Crystal, Space group, Method, Unit cell volume (15 atoms) [Å³], Volume per atom [Å³]
Ba₃ScZr₂O₉, P-3m1, r2SCAN, 222.3, 14.82